## CrTiNbO₆ (space group P4₂nm, no. 102)
HSE06 results
calculated least direct gap: 3.43 eV

## Rb₂NaVS₄ (space group Fddd, no. 70)
HSE06 results
calculated least direct gap: 2.72 eV
calculated band gap with spin-orbit coupling: 2.72 eV

## Rb₃Na₂Cl₃F₂ (space group I4/mmm, no. 139)
r2SCAN+rVV10 results
calculated least direct gap: 5.42 eV

## Cs₅P₅Se₁₂ (space group P-4, no. 81), at the r2SCAN+rVV10 geometry
B3LYP results
calculated least direct gap: 2.77 eV
expt.: optical gap 2.17 eV (approximate, absorption edge)

## C₉H₈F₇NSi (space group P-1, no. 2)
r2SCAN+rVV10 results
calculated least direct gap: 3.00 eV

## Sr₃As₂F (space group C2/c, no. 15)
HSE06 results
calculated least direct gap: 1.67 eV
calculated band gap with spin-orbit coupling: 1.55 eV

## IrBr₂Cl₆ (space group C2/c, no. 15)
HSE06 results
calculated least direct gap: 0.98 eV

## MgRhF₆ (space group P312, no. 149)
HSE06 results
calculated least direct gap: 2.29 eV